DFT results

Task: estimate the r²SCAN+U result for Sr2MnFeO6 [Fm-3m].
Answer: dNN(Mn–O) 1.91 angstrom, dNN(Fe–O) 1.94 angstrom and dNN(Sr–O) 2.72 angstrom

Q: What does DFT (r2SCAN) give for InAu2Ca [P63/mmc]?
A: The CIELAB lightness L* is 86, the a* (CIELAB colour) is -4, the CIELAB b* is 21 and the metric chroma C*ab is 21.

Q: What does GAM give for the (100) Co2ScBSi surface [I4mm] (thickness t = 5.4 Å)?
A: The average DOS within approximately ±0.2 eV of the Fermi level is 0.746 states/eV per atom.

Task: estimate the DFT (r2SCAN) result for AgSr2LiO4 [P4/mmm].
Answer: lowest zone-center optical phonon frequency (negative if imaginary) 102.3 1/cm

Q: What does DFT (r2SCAN) give for the Y(3d) photoemission peak of YLa3O6 [Ia-3] (reference: yttrium, in space group 194)?
A: The binding energy relative to the valence band maximum is 155.10 eV, the binding energy shift ΔEB is -0.70 eV, the initial-state shift is -3.02 eV and the final-state contribution to the core-level shift is 2.32 eV.

Task: estimate the r²SCAN+rVV10 result for double perovskite Cs2AgAsCl6 [Fm-3m].
Answer: volume 28 Å³ per atom

Q: What does DFT-LDA give for AuNbB [P-62m] (same cell size and shape as NbNiB)?
A: The average DOS within approximately ±0.2 eV of the Fermi level is 0.480 states/eV per atom.

Task: estimate the a learned potential, harmonic, on a structure that the potential relaxed and DFT didn't result for MnCaNa2F6 [P21/c].
Answer: lowest Γ-point optical phonon frequency from a machine-learned potential (negative if imaginary) -63 1/cm, highest Γ-point phonon frequency without LO-TO splitting (machine-learning potential) 458 1/cm, lowest phonon frequency at cell-doubling wavevectors from a machine-learning potential (negative if imaginary) -43 1/cm, largest imaginary phonon frequency from a machine-learning potential (given as negative, 0 if none) -63 1/cm and highest phonon frequency from a machine-learned interatomic potential 489 1/cm

Task: estimate the DFT (r2SCAN) result for triclinic W2La2O9.
Answer: wavenumber ν̃ of the most intense IR line 557 1/cm, maximum IR mode intensity 1454 km/mol, IR intensity summed over all modes 14240 km/mol and frequency of the highest polar LO mode 921 1/cm

Q: What does DFT (r2SCAN) give for ScLaCa2S4 [P2/m]?
A: The average volume of calcium atoms by Bader partitioning is 13.3 Å^3, the average volume of lanthanum atoms by Bader partitioning is 21.3 Å^3, the average volume of scandium atoms by Bader partitioning is 12.1 Å^3 and the average volume of sulfur atoms by Bader partitioning is 29.6 Å^3.

Q: What does r²SCAN with HSE06 band edges give for Sb at the Ta position (SbTa) in B-tantalum pentoxide [C2/c] (at the defect's most favorable μ limit)?
A: The formation energy at the VBM for charge state -1 is 3.99 eV and the formation energy at the VBM for charge state -2 is 7.41 eV.

Q: What does r²SCAN+rVV10 give for CdKAs [P4/nmm]?
A: The E(VB) − E(VB−1) is 0.00 eV.

Task: estimate the DFT (r2SCAN) result for GdAg3P2S8 [C2/c].
Answer: volume 22 Å³ per atom

Q: What does r²SCAN with HSE06 band edges give for Al on Si's site in BaY4Si5O17 [P21/m] (site 2e at 0.06 0.25 0.78) (remark: further charges may be stable)?
A: The (0/1-) CTL above the VBM is 1.39 eV and the (0/1-) CTL below the CBM is 5.26 eV.

Task: estimate the r²SCAN+rVV10 result for MnSrBaSe3 [Pnma].
Answer: EFG Vzz (Ba) -5.85 ×10²¹ V/m², electric field gradient asymmetry η at the barium nucleus 0.85, size of the Ba NMR quadrupolar coupling CQ 33.4 MHz, highest Ba NQR frequency 18.6 MHz, EFG Vzz (Sr) -2.00 ×10²¹ V/m² and electric field gradient asymmetry η at the strontium nucleus 0.39

Q: What does r²SCAN+U give for V4SiSe4S4 [F-43m] (remark: without LO-TO splitting)?
A: The maximum zone-center phonon frequency (no LO-TO splitting) is 418 1/cm.

Task: estimate the r²SCAN + SOC result for holes in TeSe [P1] (remark: The undoped crystal's own electrons and holes change the coefficient by 10 μV/K or more up to 10¹⁸ per cm³ at 600 K and up to 10¹⁹ at 900 K, and the second set's often at heavier doping and lower temperature too. Those values hang on the gap, and on giving electrons and holes the same relaxation time. r2SCAN usually makes a gap too narrow. HSE06 gives these bands a gap of 0.86 eV).
Answer: absolute Seebeck coefficient S(T = 900 K) at doping level N = 1e+18 cm⁻³ 175 μV/K, absolute Seebeck coefficient S(T = 900 K) at doping level N = 1e+19 cm⁻³ 429 μV/K, absolute Seebeck coefficient S(T = 900 K) at doping level N = 1e+20 cm⁻³ 291 μV/K and absolute Seebeck coefficient S(T = 900 K) at doping level N = 1e+21 cm⁻³ 117 μV/K

Q: What does DFT (r2SCAN) give for the (001) NbTaSc2Ge2 surface [P-4m2] (thickness t = 7.4 Å)?
A: The electron work function is 2.5 eV.

Task: estimate the r²SCAN+rVV10 result for nitrosonium hexafluorophosphate [Pa-3].
Answer: shear modulus G 12 GPa and elastic modulus 33 GPa

Q: What does r²SCAN+rVV10 give for Bi2PbFr2 [C2/m]?
A: The total DOS at the Fermi energy calculated with SOC is 0.11 per eV per atom.

Task: estimate the r²SCAN+rVV10 with HSE06 band edges result for Cl on O's site in C14H13N5O5 [P-1] (site 2i at 0.38 0.73 0.93, in equilibrium with the phases into which the crystal would decompose).
Answer: formation energy at the VBM for charge state +1 0.21 eV, formation energy at the VBM for charge state 0 1.10 eV and formation energy at the VBM for charge state -1 2.86 eV

Q: What does DFT (r2SCAN) give for the (201) surface of Ce2NiB10 [Pbam] (ending in 2 B over B)?
A: The average surface stress (fxx + fyy)/2 (positive in tension) is 1.4 N/m.

Q: What does DFT (r2SCAN) give for AlZnTiZr [P4mm]?
A: The density of states at the Fermi level is 0.58 per eV per atom.

Q: What does DFT (r2SCAN) give for ScGeTaO6 [P42nm] (remark: signs depend on the cell's orientation)?
A: The electro-optic coefficient r33 is 4.76 pm/V, the electro-optic coefficient r13 is 0.71 pm/V and the electro-optic coefficient r51 is 0.38 pm/V.